Calculated properties

| Compound | Space group | Case | Theory | Remark | Result |
|---|---|---|---|---|---|
| Mn5Si3-type Ti5Si3 | - | (10-11) surface, outermost layer a half-occupied layer of Ti, subsurface Si | DFT (r2SCAN) | - | surface energy 2.36 J/m2 |
| NiTi2As2 | P63/mmc | - | DFT (r2SCAN) | - | absorption of a small sphere in water (400 to 700 nm) 15 μm²/μm³; absorption of a small sphere in water (700 to 1350 nm) 5.6 μm²/μm³ |
| ZnBeS2 | Cm | - | DFT (r2SCAN) | - | electron Frohlich coupling 0.715; electron polaron binding 39 meV; electron polaron mass 0.47 m_e; hole Frohlich coupling 0.919; hole polaron binding 50 meV; hole polaron mass 0.69 m_e |
| Mg4B4O | P-3m1 | spin-orbit: if heavy | DFT (r2SCAN) | - | logarithmic mean energy of the phonons that couple in r2SCAN, with any correction for spin-orbit coupling 52.9 meV; London penetration depth without defects in r2SCAN, with any correction for spin-orbit coupling 54 nm; coherence length without defects in r2SCAN, with any correction for spin-orbit coupling 58 nm; spread of the superconducting gap over the Fermi surface in r2SCAN, with any correction for spin-orbit coupling 264 %; product of λ and the phonons' mean square energy in r2SCAN, with any correction for spin-orbit coupling 2396 meV² |
| CrGe2O6 | I41md | - | r2SCAN+U | - | volume 9.4 Å³/atom |
| Ga4Pt3RuY2 | P-4m2 | - | DFT (r2SCAN) | - | shear modulus 32.6 GPa; Young's modulus 90.7 GPa; Poisson ratio 0.39; density 10.4 g/cm³; hydrostatic bulk modulus 141 GPa; universal anisotropy index 0.16 |
| Ir3TiY2 | P63/mmc | - | DFT (r2SCAN) | - | plasma frequency 2.81 eV; rms Fermi velocity 3.59 ×10⁵ m/s; resistivity times mean free path 26.5 ×10⁻¹⁶ Ω m²; lowest plasma frequency 1.86 eV; highest plasma frequency 4.10 eV; resistivity times mean free path along best axis 15.3 ×10⁻¹⁶ Ω m² |
| SnPd6Ca2 | P-3m1 | - | DFT (r2SCAN) | - | calculated band gap 0.00 eV |
| Bi2SrO6 | P-31m | (10-12) surface | DFT (r2SCAN) | - | surface energy 1.03 J/m2 |
| C8H6Br2Cu2N4 | P21/c | - | r2SCAN+rVV10 | - | hole density of states mass 11 m_e; effective density of valence states at 300 K 9.4e+20 per cm³; distance to the next valence band 0.00 eV |
| InZnZr2 | I4/mmm | - | DFT (PBEsol) | - | volume 19.6 Å³/atom |
| AgTbFr2Br6 | Fm-3m | - | r2SCAN+rVV10 | - | electron density of states mass 0.30 m_e; effective density of conduction states at 300 K 4.1e+18 per cm³; distance to the next conduction band 0.29 eV; hole mass 0.82 m_e; hole density of states mass 6.8 m_e; effective density of valence states at 300 K 4.5e+20 per cm³ |
| ordered SnTe0.25Se0.75 | Pm | - | r2SCAN+rVV10 | - | reflectance (450 nm) 62 %; reflectance (550 nm) 65 %; reflectance (633 nm) 64 %; reflectance (650 nm) 63 % |
| AlRu3Nb2 | P4/mmm | - | DFT (r2SCAN) | metallic, and in good metals electrons carry most of the heat | bulk over shear modulus 2.61; longitudinal sound speed 6.17 km/s; transverse sound speed 3.11 km/s; mean sound speed 3.49 km/s; Debye temperature 421 K; minimum lattice thermal conductivity 1.1 W/(m K) |
| TaFeB | P-62m | - | DFT (r2SCAN) | - | formation energy -0.56 eV/atom |
| Ca2TlNaCl8 | P2/m | - | r2SCAN+rVV10 | - | nearest neighbours (Tl–Cl) 2.57 Å; nearest neighbours (Ca–Cl) 2.67 Å; nearest neighbours (Na–Cl) 2.71 Å |
| Al3ZnY2 | Fmmm | - | DFT (r2SCAN) | - | electrons per atom (filled shells, Y 4d) 2.3; band centre from the Fermi level (filled shells, Y 4d) -1.92 eV; electrons per atom (filled shells, Zn 3d) 9.9; band centre from the Fermi level (filled shells, Zn 3d) -7.43 eV; electrons per atom (filled shells, Al 3p) 2.4; band centre from the Fermi level (filled shells, Al 3p) -2.50 eV |
| CoSc6As2 | P-62m | - | DFT (r2SCAN) | - | nearest neighbours (Sc–Co) 2.61 Å; nearest neighbours (Sc–As) 2.83 Å |
| V3AlO9 | C2/c | silicon at the aluminum position | r2SCAN with HSE06 band edges | further charges may be stable | unpaired electrons (charge +1) 0.00; unpaired electrons (charge 0) 1 |
| Ta4CTe5 | C2/m | - | DFT (r2SCAN) | - | field gradient Vzz (C) -1.88 ×10²¹ V/m²; field gradient's asymmetry (C) 0.16 |
| ZnMgBa2N | P4/mmm | - | SCAN+rVV10 | - | density of states within about 0.2 eV of the Fermi level 0.630 states/eV per atom |
| Cs7O2Br3 | I4/mmm | - | hybrid DFT (HSE06) | - | calculated band gap 1.79 eV |
| GaNi6Sb | P4/mmm | - | DFT (r2SCAN) | - | mean Bader charge (Ni) -0.14 e; mean Bader charge (Ga) 0.45 e; mean Bader charge (Sb) 0.38 e |
| FeMgP | P4/nmm | - | DFT (r2SCAN) | - | field gradient Vzz (Mg) -1.03 ×10²¹ V/m²; field gradient's asymmetry (Mg) 0.00; quadrupole coupling size (Mg) 4.98 MHz; highest NQR line (Mg) 1.49 MHz; field gradient Vzz (Fe) -0.89 ×10²¹ V/m²; field gradient's asymmetry (Fe) 0.00 |